Computed values

r2SCAN+rVV10 gives Cs₂BeTiS₄ (Fddd) a volume of the unit cell of 1860 Å³ and a number of atoms in the cell of 64.